formula & space group & method & specific heat c at T = 300 K [J g⁻¹ K⁻¹] \\
\hline
X1 phase Y$_2$SiO$_5$ & - & DFT (r2SCAN) & 0.509 \\
Y6MoO12 & R-3 & DFT (r2SCAN) & 0.464 \\